First-principles data

crystal, symmetry, functional, remark, result
AlB2-type uranium diboride, -, r2SCAN meta-GGA, -, unit cell volume (Z = 1) 33.42 Å³; volume per atom 11.14 Å³
intermetallic Ti₃TaNbRu₅, Pm, DFT (PBEsol), -, unit cell volume (10 atoms) 146.5 Å³; volume per atom 14.65 Å³
Pb6C5Ge, P3m1, rVV10, -, unit cell volume (Z = 1) 261.5 Å³; volume per atom 21.79 Å³
Sc4IrZn3, P4/mmm, r2SCAN meta-GGA, -, unit cell volume 142.9 Å³; number of atoms in the cell 8
Zr₃As (zirconium arsenide), Pm3̄n, PET-OMat-S (machine-learned potential), -, unit cell volume 163.7 Å³; number of formula units Z 2
NdMn₂Si₂ (neodymium manganese silicide), I4/mmm, r2SCAN meta-GGA, -, unit cell volume (Z = 2) 177.8 Å³; volume per atom 17.78 Å³
As1 S3 Tl3, Cm, r2SCAN+rVV10, -, unit cell volume 403.8 Å³; number of atoms in the cell 14
intermetallic Zr₂Ni₃Al, P6₃/mmc, r2SCAN meta-GGA, -, unit cell volume 174.1 Å³; number of atoms in the cell 12
CaTiPt2Ge, I-4m2, revTPSS, -, unit cell volume 187.3 Å³; number of formula units Z 2
NaAgSe (sodium silver selenide), P4/nmm, r2SCAN+rVV10, -, unit cell volume 127.4 Å³; number of atoms in the cell 6; volume per atom 21.23 Å³
intermetallic InAuSn₈, C222, SevenNet-0 (machine-learned potential), doubtful: it relaxed to a cell whose proportions differ from the given one's by over 8%, unit cell volume 556.5 Å³; number of formula units Z 2; volume per atom 27.83 Å³
La2ZnNiS5, P21, r2SCAN+rVV10, -, unit cell volume 374.2 Å³; number of atoms in the cell 18; volume per atom 20.79 Å³
YSH, P-6m2, r2SCAN meta-GGA, -, unit cell volume 45.53 Å³; number of atoms in the cell 3; volume per atom 15.18 Å³
Ge3BiGaTe6, R3m, vdW-DF3-opt1, -, unit cell volume (hexagonal axes) 929.3 Å³; number of atoms in the cell 33; volume per atom 28.16 Å³
27H-carborundum, -, HSE06 hybrid DFT, -, unit cell volume (Z = 27) 555.1 Å³
CuIrTe₂ (copper iridium telluride), P3̄m1, r2SCAN+D4, -, unit cell volume 81.20 Å³; number of atoms in the cell 4; volume per atom 20.30 Å³
HfScIr2, Fm-3m, r2SCAN meta-GGA, -, unit cell volume 273.2 Å³; number of atoms in the cell 16; volume per atom 17.08 Å³
As3 I1 S6, P1̄, r2SCAN+D4, -, unit cell volume (Z = 2) 564.6 Å³; volume per atom 28.23 Å³
americium(III) bromide (AmBr₃), P6₃/m, HSE06 hybrid DFT, -, unit cell volume (Z = 2) 238.2 Å³
Cs3PO4, Pmmn, r2SCAN meta-GGA, -, unit cell volume 351.0 Å³; number of formula units Z 2
C4 Ge2 Pb1 Si5, Pmm2, DFT (PBE), -, unit cell volume (Z = 1) 179.8 Å³
bcc Fe, Im-3m, CHGNet 0.3.0 (machine-learned potential), -, unit cell volume 23.08 Å³; number of atoms in the cell 2
Sr₆CuSb₂ (strontium copper antimonide), P6̄2m, r2SCAN+rVV10, -, unit cell volume (9 atoms) 324.8 Å³; volume per atom 36.09 Å³
Ge2 Si2 Ti1 W1, F222, PET-MAD-S 1.6 (machine-learned potential), -, unit cell volume (24 atoms) 345.1 Å³; volume per atom 14.38 Å³